Simulation summary

Task: estimate the DFT (r2SCAN) result for LaAlO3 in Imma.
Answer: unit cell volume (20 atoms) 217.6 Å³ and volume per atom 10.88 Å³

Task: estimate the DFT (LDA) result for half-Heusler UPtSn.
Answer: cell volume V (12 atoms) 277.4 Å³ and volume per atom 23.12 Å³

Task: estimate the DFT (r2SCAN) result for TaNb2Ru5 in Pbam.
Answer: cell volume V (16 atoms) 243.8 Å³

Task: estimate the vdW-DF-cx result for orthorhombic La2GeTe7 in Cmm2.
Answer: unit-cell volume (Z = 2) 614.6 Å³

Q: What does MACE-MPA-0 (machine-learned potential) give for pyrite-type PbO2 in Pa-3?
A: The unit cell volume (12 atoms) is 163.0 Å³.

Q: What does DFT (r2SCAN) give for tetragonal UAsTe in P4/nmm?
A: The unit cell volume (6 atoms) is 157.5 Å³ and the volume per atom is 26.25 Å³.

Task: estimate the DFT (r2SCAN) result for tetragonal La3Ag2 in P4/mmm.
Answer: volume of the unit cell 299.4 Å³ and number of formula units Z 2

Q: What does DFT (r2SCAN) give for Y2ScNi in Pnma?
A: The volume of the unit cell (Z = 4) is 391.0 Å³.

Q: What does r2SCAN+rVV10 give for tetragonal Ta5Fe in P4/mmm?
A: The unit cell volume (Z = 1) is 100.2 Å³ and the volume per atom is 16.70 Å³.

Task: estimate the DFT (r2SCAN) result for tetragonal Nb3Ir4Zn in P4/mmm.
Answer: unit cell volume (Z = 1) 122.5 Å³ and volume per atom 15.31 Å³

Q: What does PET-OMAD-S (machine-learned potential) give for tetragonal SnNb2CGe2 in I-4m2?
A: The unit cell volume is 239.0 Å³ and the number of formula units Z is 2.

Task: estimate the DFT (r2SCAN) result for orthorhombic Zr6InGa3 in Cmcm.
Answer: conventional cell volume 831.6 Å³, number of formula units Z 4 and volume per atom 20.79 Å³

Task: estimate the DFT-PBEsol result for orthorhombic Mg2Pb2ZnSe5 in Imm2.
Answer: cell volume 596.5 Å³ and number of formula units Z 2

Q: What does WC give for cubic MnZn3 in Pm-3m (remark: not the ground state)?
A: The volume of the conventional unit cell is 52.26 Å³, the number of formula units Z is 1 and the volume per atom is 13.07 Å³.

Q: What does DFT-PBEsol give for hexagonal TiNbMoB6 in P-6m2?
A: The volume of the conventional unit cell is 78.12 Å³, the number of atoms in the cell is 9 and the volume per atom is 8.680 Å³.

Q: What does DFT (r2SCAN) give for hexagonal Ag2V3SeS6 in P-62m?
A: The volume of the unit cell is 206.9 Å³ and the number of formula units Z is 1.